CaCrP₂O₇ (P1̄) was studied in r²SCAN+U shifted to the HSE06 gap, where its energy at which direct absorption first reaches 1 per micrometre equals 4.60 eV, its calculated absorption edge offset above Eg equals 0.12 eV, its energy at which direct absorption first reaches 10 per micrometre equals 7.07 eV, its linear absorption coefficient (direct transitions, 589 nm) equals 0.00 per μm and its η_max of an ideal 0.5 μm thick solar cell (direct transitions only) equals 0.0 %.
C₅H₁₆ClN₂O₄PPd (P1̄) was studied in r²SCAN+rVV10 shifted to the HSE06 gap, where its energy at which direct absorption first reaches 1 per micrometre equals 4.91 eV, its calculated absorption edge offset above Eg equals 0.90 eV, its energy at which direct absorption first reaches 10 per micrometre equals 5.98 eV, its linear absorption coefficient (direct transitions, 589 nm) equals 0.00 per μm and its η_max of an ideal 0.5 μm thick solar cell (direct transitions only) equals 0.0 %.
Within r²SCAN+rVV10 shifted to the HSE06 gap, C₂₀H₂₀F₄N₈O₁₀ (P1̄) is found to have an energy at which direct absorption first reaches 1 per micrometre of 4.33 eV, a calculated absorption edge offset above Eg of 0.02 eV, an energy at which direct absorption first reaches 10 per micrometre of 4.49 eV, a linear absorption coefficient (direct transitions, 589 nm) of 0.00 per μm and a η_max of an ideal 0.5 μm thick solar cell (direct transitions only) of 0.0 %.
KNpVO6 (C2) was studied in r²SCAN shifted to the HSE06 gap, where its energy at which direct absorption first reaches 1 per micrometre equals 4.93 eV, its calculated absorption edge offset above Eg equals 1.29 eV, its energy at which direct absorption first reaches 10 per micrometre equals 5.29 eV, its linear absorption coefficient (direct transitions, 589 nm) equals 0.00 per μm and its η_max of an ideal 0.5 μm thick solar cell (direct transitions only) equals 0.1 %.
Ni₂(SeO₃)F₂ (Pnma) was studied in r²SCAN+U shifted to the HSE06 gap, where its energy at which direct absorption first reaches 1 per micrometre equals 5.33 eV, its calculated absorption edge offset above Eg equals 0.33 eV, its energy at which direct absorption first reaches 10 per micrometre equals 5.50 eV, its linear absorption coefficient (direct transitions, 589 nm) equals 0.00 per μm and its η_max of an ideal 0.5 μm thick solar cell (direct transitions only) equals 0.0 %.
Tl₃B₃S₁₀ (P1̄) was studied in r²SCAN shifted to the HSE06 gap, where its energy at which direct absorption first reaches 1 per micrometre equals 2.97 eV, its calculated absorption edge offset above Eg equals 0.26 eV, its energy at which direct absorption first reaches 10 per micrometre equals 3.33 eV, its linear absorption coefficient (direct transitions, 589 nm) equals 0.00 per μm and its η_max of an ideal 0.5 μm thick solar cell (direct transitions only) equals 4.8 %.
Within r²SCAN+rVV10 shifted to the HSE06 gap, C₁₆H₂₈N₂O₄ (P1̄) is found to have an energy at which direct absorption first reaches 1 per micrometre of 4.49 eV, a calculated absorption edge offset above Eg of 0.00 eV, an energy at which direct absorption first reaches 10 per micrometre of 4.50 eV, a linear absorption coefficient (direct transitions, 589 nm) of 0.00 per μm and a η_max of an ideal 0.5 μm thick solar cell (direct transitions only) of 0.0 %.
LiBaClF₂ (Cmcm) was studied in r²SCAN shifted to the HSE06 gap, where its energy at which direct absorption first reaches 1 per micrometre equals 7.80 eV, its calculated absorption edge offset above Eg equals 0.07 eV, its energy at which direct absorption first reaches 10 per micrometre equals 8.24 eV, its linear absorption coefficient (direct transitions, 589 nm) equals 0.00 per μm and its η_max of an ideal 0.5 μm thick solar cell (direct transitions only) equals 0.0 %.
Within r²SCAN shifted to the HSE06 gap + SOC, AgBi4F13 (I-4) is found to have an energy at which direct absorption first reaches 1 per micrometre of 4.87 eV, a calculated absorption edge offset above Eg of 0.04 eV, an energy at which direct absorption first reaches 10 per micrometre of 6.51 eV, a linear absorption coefficient (direct transitions, 589 nm) of 0.00 per μm and a η_max of an ideal 0.5 μm thick solar cell (direct transitions only) of 0.0 %.
BiAlBr₆ (P1̄) was studied in r²SCAN+rVV10 shifted to the HSE06 gap, where its energy at which direct absorption first reaches 1 per micrometre equals 3.77 eV, its calculated absorption edge offset above Eg equals 0.13 eV, its energy at which direct absorption first reaches 10 per micrometre equals 4.07 eV, its linear absorption coefficient (direct transitions, 589 nm) equals 0.00 per μm and its η_max of an ideal 0.5 μm thick solar cell (direct transitions only) equals 0.4 %.
Within r²SCAN shifted to the HSE06 gap, LiY₂NbO₆ (P2₁/c) is found to have an energy at which direct absorption first reaches 1 per micrometre of 5.40 eV, a calculated absorption edge offset above Eg of 0.25 eV, an energy at which direct absorption first reaches 10 per micrometre of 5.52 eV, a linear absorption coefficient (direct transitions, 589 nm) of 0.00 per μm and a η_max of an ideal 0.5 μm thick solar cell (direct transitions only) of 0.0 %.
Within r²SCAN shifted to the HSE06 gap, NaMg₃Al₆Si₆O₁₈(BO₃)₃(OH)₄ (R3m) is found to have an energy at which direct absorption first reaches 1 per micrometre of 7.57 eV, a calculated absorption edge offset above Eg of 0.77 eV, an energy at which direct absorption first reaches 10 per micrometre of 9.15 eV, a linear absorption coefficient (direct transitions, 589 nm) of 0.00 per μm and a η_max of an ideal 0.5 μm thick solar cell (direct transitions only) of 0.0 %.